{"compound": "TmCuO2", "space_group": "R-3m", "system": "temperature: 300, grain: 20, mass of: O, mass: 127.6", "method": "Boltzmann equation in the hybrid HSE06, with O's mass set to 127.6", "⟨κl⟩ (300 K, BTE, HSE06, one element assigned a different mass) [W/(m K)]": 13.21, "largest principal value of the HSE06 BTE lattice thermal conductivity tensor at 300 K after mass substitution on one element [W/(m K)]": 15.68, "lowest directional κL at 300 K from the HSE06 phonon Boltzmann transport equation with one element's mass modified [W/(m K)]": 11.97, "ratio of maximum to minimum directional lattice thermal conductivity at 300 K from the Boltzmann transport equation with HSE06 and a modified atomic mass for one element": 1.31, "isotopically pure κ_lat at 300 K (orientational average, phonon BTE, HSE06, mass substitution on one element) [W/(m K)]": 13.28, "mean frequency-normalised phonon broadening at 300 K from HSE06 Boltzmann transport with one element's atomic mass artificially changed [%]": 1.00}